## LaNi2As2 [P4/nmm]
r²SCAN results
formation enthalpy: -0.93 eV per atom

## SrIn2P2 [P6_3/mmc]
r2SCAN+rVV10 results
formation enthalpy: -0.78 eV per atom

## Bf-titanium monoboride
r²SCAN results
formation enthalpy: -0.89 eV per atom
lab value: TiB (Pnma): formation enthalpy = -160 kJ/mol (298 K)

## Cs2CdZrSe4 [Fddd]
r²SCAN results
formation enthalpy: -1.39 eV per atom